Computed values

r2SCAN+SOC run on Zr2Si (space group I4/mcm, No. 140) finished: unit-cell volume = 232.8 Å³, number of atoms in the cell = 12, volume per atom = 19.40 Å³